{"formula": "amorphous Hf0.6Al0.4O1.8/Ge", "xc": "r²SCAN with hybrid band edges", "remark": "a learned potential made the glass; this method failed its lab check", "electron tunneling barrier [eV]": 2.823, "hole tunneling barrier [eV]": 3.141}
{"formula": "Cu3AsSe4", "sg": "I-42m", "xc": "LDA", "V/N [Å³/atom]": 20.7}
{"formula": "Ba2Ca(PO4)2", "sg": "C2/m", "xc": "r²SCAN", "remark": "elastically unstable", "mass per unit volume [g/cm3]": 3.76}
{"formula": "GdPtGe2", "sg": "Immm", "xc": "r²SCAN", "formation energy from the elements [eV atom⁻¹]": -0.92}
{"formula": "Hf3N2", "sg": "R-3c", "xc": "r²SCAN+rVV10", "bulk modulus K [GPa]": 229}
{"formula": "Ag2Ga2SSe3", "sg": "R3m", "case": "on the lattice of In2Ga2SSe3", "xc": "HSE06+D3(BJ)", "theoretical bandgap [eV]": 0.00}
{"formula": "Ag5Ga2Al2", "sg": "C2/m", "xc": "r²SCAN", "ħω_p [eV]": 6.23, "rms Fermi velocity ⟨v_F²⟩^(1/2) [×10⁵ m/s]": 9.48, "bulk resistivity × electron mean free path [×10⁻¹⁶ Ω m²]": 12.9, "smallest principal plasma frequency [eV]": 5.60, "maximum plasma frequency [eV]": 6.82, "ρλ product along the best axis [×10⁻¹⁶ Ω m²]": 11.5}
{"formula": "Lu2TiNbO7", "sg": "Cm", "xc": "GGA-PBEsol", "net magnetization [μB/atom]": 0.09}
{"formula": "Fe8Si", "sg": "I4/mmm", "case": "(321) surface plane", "xc": "r²SCAN", "surface energy [J/m2]": 2.44}
{"formula": "TiPd5Al4", "sg": "P4/mmm", "xc": "r²SCAN", "(ρλ)_max (worst transport axis) [×10⁻¹⁶ Ω m²]": 18.4}
{"formula": "Ba3Cu2Sc2O5S2", "sg": "I4/mmm", "xc": "r²SCAN", "electron polaron coupling constant α": 1.86, "electron polaron binding energy [meV]": 84, "electron polaron effective mass [m₀]": 0.68, "averaged LO-phonon energy ELO [meV]": 45}
{"formula": "SrMn(BO3)2", "sg": "R-3", "xc": "r²SCAN+U", "CBM effective mass [m₀]": 5.90}
{"formula": "PtAgCu", "sg": "I4mm", "xc": "LDA", "remark": "doubtful: it includes the strain energy of another functional's geometry", "formation energy from the elements [eV atom⁻¹]": -0.01}
{"formula": "Sc3Ge7", "sg": "Cmmm", "xc": "r²SCAN", "formation energy from the elements [eV atom⁻¹]": -0.45}
{"formula": "Mn2Pd9Al", "sg": "P4/mmm", "xc": "r²SCAN", "ħω_p [eV]": 3.66, "rms Fermi velocity ⟨v_F²⟩^(1/2) [×10⁵ m/s]": 3.07, "bulk resistivity × electron mean free path [×10⁻¹⁶ Ω m²]": 13.5, "smallest principal plasma frequency [eV]": 2.79, "maximum plasma frequency [eV]": 4.03, "ρλ product along the best axis [×10⁻¹⁶ Ω m²]": 11.3}
{"formula": "Li47TcO23N", "sg": "Pm", "xc": "HSE", "theoretical bandgap [eV]": 2.66}